First-principles data

SnIrY₂ in P2₁/m by r²SCAN -> field gradient Vzz (Sn) 15.2 ×10²¹ V/m², field gradient's asymmetry (Sn) 0.25
CoN₄H₁₀S₂O₈ in P-1 by r2SCAN+U+rVV10 -> field gradient Vzz (Co) -12.6 ×10²¹ V/m², field gradient's asymmetry (Co) 0.83, quadrupole coupling size (Co) 128 MHz, highest NQR line (Co) 25.4 MHz, field gradient Vzz (S) -0.63 ×10²¹ V/m², field gradient's asymmetry (S) 0.64
TlSrNbS4 in P21/m by r2SCAN+rVV10 -> field gradient Vzz (Nb) -4.00 ×10²¹ V/m², field gradient's asymmetry (Nb) 0.58, quadrupole coupling size (Nb) 30.9 MHz, highest NQR line (Nb) 5.01 MHz
Na2CdPdF6 in P21/c by r²SCAN -> field gradient Vzz (Na) 1.06 ×10²¹ V/m², field gradient's asymmetry (Na) 0.33, quadrupole coupling size (Na) 2.67 MHz, highest NQR line (Na) 1.36 MHz, field gradient Vzz (Cd) -15.7 ×10²¹ V/m², field gradient's asymmetry (Cd) 0.42
Sn₂AuAgLa₂ in P3m1 by r²SCAN -> field gradient Vzz (Ag) 8.64 ×10²¹ V/m², field gradient's asymmetry (Ag) 0.00
CuSrSbOSe₂ in P2₁/m by r²SCAN -> field gradient Vzz (O) 8.78 ×10²¹ V/m², field gradient's asymmetry (O) 0.01, quadrupole coupling size (O) 5.43 MHz, highest NQR line (O) 1.63 MHz
Al₅W in R-3c by r²SCAN -> field gradient Vzz (W) 12.0 ×10²¹ V/m², field gradient's asymmetry (W) 0.00
In₄Au₂Ca in Cmmm by r²SCAN -> field gradient Vzz (Ca) 1.87 ×10²¹ V/m², field gradient's asymmetry (Ca) 0.13, quadrupole coupling size (Ca) 1.85 MHz, highest NQR line (Ca) 0.396 MHz
ErIrSi in Pnma by r²SCAN -> field gradient Vzz (Si) 1.84 ×10²¹ V/m², field gradient's asymmetry (Si) 0.12
MgSbS₂Cl in C2/m by r2SCAN+rVV10 -> field gradient Vzz (Sb) -22.0 ×10²¹ V/m², field gradient's asymmetry (Sb) 0.09, quadrupole coupling size (Sb) 289 MHz, highest NQR line (Sb) 86.4 MHz, field gradient Vzz (Cl) -4.49 ×10²¹ V/m², field gradient's asymmetry (Cl) 0.71
sillenite-type GaBi₁₂O₂₀ by r²SCAN -> field gradient Vzz (Bi) -63.5 ×10²¹ V/m², field gradient's asymmetry (Bi) 0.15, quadrupole coupling size (Bi) 648 MHz, highest NQR line (Bi) 108 MHz, field gradient Vzz (Ga) 0.00 ×10²¹ V/m²
C₂H₅BrN₆PbS in P2₁/c by r2SCAN+rVV10 -> field gradient Vzz (Br) 7.09 ×10²¹ V/m², field gradient's asymmetry (Br) 0.68, quadrupole coupling size (Br) 52.9 MHz, highest NQR line (Br) 28.5 MHz